Simulation summary

formula  space group  case  functional  work function φ [eV]
Sc5Ga2Sb  I4/mcm  (114) surface  r²SCAN+rVV10  3.7